Calculated properties

At the r²SCAN level, GeSiON$_2$ in P2$_1$ (at 300 K) shows an a-axis lattice thermal conductivity of a single 100 nm grain of 16 W m-1 K-1, an intragrain lattice thermal conductivity along b for a grain size of 100 nm of 16 W m-1 K-1 and a c-axis κ$_{ph}$ within one 100 nm crystallite of 16 W m-1 K-1. At the r2SCAN+rVV10 with HSE06 band edges level, the Mg$_{In}$ defect in CdInAsS in R3m (in the growth that favours it most) shows a defect formation energy at mid-gap of 1.22 eV. At the MACE-MPA-0 (machine-learned potential) level, Sc$_4$CuSeS$_2$ in P2/m shows a volume of 18.6 Å³/atom. According to r²SCAN, Ba$_6$InGe$_2$ in Immm has an electron count per formula unit in the interstitial region of 0.37. At the r²SCAN level, MgZrRuIr in F$\bar{4}$3m shows an average volume of magnesium atoms by Bader partitioning of 5.0 Å3, an average volume of zirconium atoms by Bader partitioning of 12.4 Å3, an average volume of ruthenium atoms by Bader partitioning of 21.5 Å3 and an average volume of iridium atoms by Bader partitioning of 25.5 Å3. According to r²SCAN, LaIrAl$_4$Si$_2$ in P4/mmm has an interband contribution to ε$_2$ at 3 eV of 16 and an interband contribution to ε$_2$ at 5 eV of 11. According to PBEsol, the neutral v$_{Ga}$ defect (next to 4 Ga and 7 Ti) in Ti$_3$CuGa$_3$ in C2/m (42-atom cell, from the pure elements) has a formation enthalpy of 2.56 eV. According to r2SCAN with HSE06 band edges, the P$_{i}$ defect in Al$_7$BN$_8$ in Cm has an emission linewidth at 300 K for hole capture by the 0 charge state of 0.75 eV.